Simulation summary

K3In2I5 [C2/m] was studied in DFT-r2SCAN, where its unit cell volume equals 879.5 Å³, its number of formula units Z equals 2 and its volume per atom equals 43.98 Å³.

Within DFT-PBEsol, Ba2VO4 [I4/mmm] is found to have a unit cell volume of 201.6 Å³ and a number of atoms in the cell of 14.

Within rev-vdW-DF2, LaGeSb [Cmcm] is found to have a unit cell volume of 323.2 Å³ and a number of formula units Z of 4.

Within PET-OMat-S (machine-learned potential), SrCaNb2B8 [Immm] is found to have a unit cell volume of 262.3 Å³, a number of formula units Z of 2 and a volume per atom of 10.93 Å³.

Nb2PtAl3 [Cmmm] was studied in PET-OMat-S (machine-learned potential), where its unit cell volume (Z = 2) equals 193.7 Å³.

Pb3SSe2 [P21/m] was studied in optPBE-vdW, where its unit cell volume equals 353.0 Å³ and its number of formula units Z equals 2.

Within GFN1-xTB (tight binding), Sn5Ge [Cm] is found to have a unit cell volume of 771.6 Å³ and a number of formula units Z of 4.

Within DFT-HSE06, Sr4Ti4Ge5O22 [P2_1/c] is found to have a unit cell volume of 884.8 Å³ and a number of formula units Z of 2.

Within r²SCAN+rVV10, Ba4GeSiSe8 [Pmc21] is found to have a unit cell volume (28 atoms) of 838.6 Å³.

Within DFT (LDA), Hf2ZrNbO8 [Pmm2] is found to have a unit cell volume (12 atoms) of 125.7 Å³ and a volume per atom of 10.47 Å³.

ordered Zr0.5Ti0.5S2 [Cmmm] was studied in MACE-MPA-0 (machine-learned potential), where its unit cell volume equals 256.5 Å³, its number of atoms in the cell equals 12 and its volume per atom equals 21.37 Å³.

Co4HfZrNi4 [Cmmm] was studied in SevenNet-0 (machine-learned potential), where its unit cell volume equals 266.4 Å³ and its number of formula units Z equals 2.

Within DFT-r2SCAN, Zr3In [Pm-3n] is found to have a unit cell volume of 179.8 Å³ and a number of formula units Z of 2.

SbTe [I4/mmm] was studied in rVV10, where its unit cell volume equals 267.5 Å³, its number of formula units Z equals 4 and its volume per atom equals 33.44 Å³.

KNaBeGeI6 [R3] was studied in DFT-r2SCAN, where its unit cell volume (hexagonal axes, 30 atoms) equals 1244 Å³ and its volume per atom equals 41.45 Å³.

Within optB86b-vdW, V4InGeN2 [P-6m2] is found to have a unit cell volume of 98.28 Å³ and a number of atoms in the cell of 8.

In4N3P [P3m1] was studied in DFT-r2SCAN, where its unit cell volume equals 142.3 Å³ and its number of atoms in the cell equals 8.

Au4Cu2Zn3 [C2/m] was studied in vdW-DF3-opt1, where its unit cell volume (18 atoms) equals 267.2 Å³.

C24Cl16N2 [P21/c] was studied in SevenNet-l3i5+D3(BJ) (machine-learned potential), where its unit cell volume (84 atoms) equals 1488 Å³ and its volume per atom equals 17.72 Å³.

Within DFT-r2SCAN, Ta2BP [P6_3/mmc] is found to have a unit cell volume (8 atoms) of 111.7 Å³.

Cs2KNiF6 [Fm-3m] was studied in DFT-r2SCAN, where its unit cell volume (40 atoms) equals 709.6 Å³ and its volume per atom equals 17.74 Å³.

CsCl-type MnHg [Pm-3m] was studied in DFT-r2SCAN, where its unit cell volume equals 36.58 Å³ and its number of formula units Z equals 1.

Hg2SiS4 [I-42m] was studied in DFT-PBEsol, where its unit cell volume (Z = 2) equals 337.2 Å³.

PtAg5 [P-6m2] was studied in EAM (force field), where its unit cell volume (6 atoms) equals 99.13 Å³.